Simulation summary

Ba$_4$Hf$_3$S$_{10}$ (I4/mmm) by r2SCAN+rVV10 → volume of the unit cell (Z = 2) 873.1 Å³
Na$_2$CaZrO$_4$ (P2/m) by r²SCAN → cell volume 103.3 Å³, number of formula units Z 1
In$_2$Al$_2$SbAs$_3$ (Cm) by GGA-PBEsol → volume of the unit cell 428.9 Å³, number of formula units Z 2
ScAlN2 (R-3m) by r2SCAN+rVV10 → unit cell volume (hexagonal axes) 117.1 Å³, number of formula units Z 3
cubic SbRuO3 (No. 221) by BEEF-vdW → volume of the conventional unit cell 63.01 Å³, number of formula units Z 1
MnPd$_6$In (I4mm) by MACE-MPA-0 (machine-learned potential) → unit cell volume (Z = 2) 254.9 Å³
Pt$_2$CuAl (P4/mmm) by GGA-PBEsol → conventional cell volume (Z = 1) 54.60 Å³
Hf$_2$BSb (P6$_3$/mmc) by r²SCAN → volume of the conventional unit cell (8 atoms) 147.4 Å³, volume per atom 18.42 Å³
MnPt2AsF3 (Imma) by r2SCAN+rVV10 → unit cell volume (Z = 4) 465.4 Å³
Ca2Zn3GaAl4 (P-4m2) by r²SCAN → conventional cell volume 193.3 Å³, number of formula units Z 1
CuAgSb$_2$S$_4$ (Pmn2$_1$) by MACE-MPA-0 (machine-learned potential) → unit cell volume 369.6 Å³, number of formula units Z 2
Tl4MnSnF12 (R-3m) by SevenNet-0 (machine-learned potential) → cell volume (hexagonal axes, Z = 3) 1025 Å³